r2SCAN gives orthorhombic Cs4K2Rb2SeS3 [Fmm2] a cell volume of 2037 Å³ and a number of formula units Z of 4.